We ran DFT (LDA) on Co₂Fe₃ (space group C2/m, #12) (+1.2% biaxial strain in the (001) plane) and found that its magnetization M is 2.3 Bohr magnetons per atom.
We ran r²SCAN+rVV10 on I4/mmm XeF2(211) on P3221 SiO2(10-11), fit 3 and found that its shortest interatomic distance across the interface is 1.58 angstrom.
When RbK₄CuAs₂ (space group P6₃/mmc, #194) is calculated with r²SCAN+rVV10 shifted to the HSE06 gap, the ordinary refractive index at 589 nm is 2.72 and the RI at 589 nm (along c) is 3.74.
When La₂Zn₂SbAsO₂ (space group P4mm, #99) (at 300 K) is calculated with DFT-r2SCAN, the phonon frequency at 50% of cumulative κ_lat (grain size 100 nm) is 66 1/cm and the phonon frequency at 90% of cumulative κ_lat (grain size 100 nm) is 332 1/cm.
When amorphous silicon yttrium oxynitride (Y/(Si+Y) = 0.1, N/(N+O) = 0.63) is calculated with r²SCAN+rVV10 (remark: a learned potential made the glass), the phonon heat capacity Cv(100 K) in the harmonic approximation is 0.187 J/g·K, the phonon heat capacity Cv(150 K) in the harmonic approximation is 0.323 J/g·K, the phonon heat capacity Cv(200 K) in the harmonic approximation is 0.446 J/g·K, the phonon heat capacity Cv(250 K) in the harmonic approximation is 0.553 J/g·K, the phonon heat capacity Cv(300 K) in the harmonic approximation is 0.642 J/g·K and the phonon heat capacity Cv(400 K) in the harmonic approximation is 0.777 J/g·K.
When MoCu6Zn (space group P4/mmm) is calculated with DFT-HSE06, the heat of formation is 0.3 eV atom⁻¹.
We ran DFT-PBEsol on a free-standing 2D crystal of In₃Se₄ and found that its vacuum work function is 5.1 eV.
When A15 Ta is calculated with DFT-r2SCAN, the heat of formation is 0.0 eV atom⁻¹.
When Al₂O₃ (space group C2/m, #12) (at 300 K) is calculated with DFT-r2SCAN, the a-axis κph within one 100 nm crystallite is 14 W m⁻¹ K⁻¹, the b-axis κph within one 100 nm crystallite is 18 W m⁻¹ K⁻¹ and the phonon thermal conductivity in the c direction inside one 100 nm grain is 8.8 W m⁻¹ K⁻¹.
When Y₂AuAl₈ (space group P4/mmm, #123) is calculated with DFT-r2SCAN, the real part of the relative permittivity at 633 nm is 5.0 and the absorptive part ε2 of the complex permittivity for 633 nm light is 23.
We ran DFT-r2SCAN on GdOs2Al2B (space group P4/mmm) and found that its heat of formation is -0.6 eV atom⁻¹.
We ran DFT-r2SCAN on AgAu₂Al₂ (space group P1̄, #2) and found that its R at λ = 450 nm is 65 %, its R at λ = 550 nm is 63 %, its R at λ = 633 nm is 63 % and its R at λ = 650 nm is 63 %.
We ran PET-OMat-S (machine-learned potential) on HfRh₄In₂Si (space group P4/mmm, #123) and found that its V/N is 16 Å^3/atom.
We ran r²SCAN with HSE06 band edges on a Co-on-Te substitution in Bi₃(TeO₆)(BO₃) (space group P6₃, #173) (remark: further charges may be stable) and found that its N_unpaired (q = +3) is 4, its N_unpaired (q = +1) is 2, its N_unpaired (q = -1) is 2, its N_unpaired (q = -2) is 1, its N_unpaired (q = -3) is 0.00 and its N_unpaired (q = -4) is 3.
We ran DFT-r2SCAN on Sc₆PdTe₂ (space group P6̄2m, #189) and found that its nearest-neighbour bond length d(Sc–Pd) is 2.70 angstrom and its nearest-neighbour bond length d(Sc–Te) is 3.00 angstrom.
When Ni₄In₃Sn₂Sb (space group P3m1, #156) (-3.6% biaxial strain in the (0001) plane) is calculated with CHGNet 0.3.0 (machine-learned potential), the E(ε) − E(0) is 7.210 meV atom⁻¹ and the direction-averaged in-plane stress σip (positive for tension) is -1.145 GPa.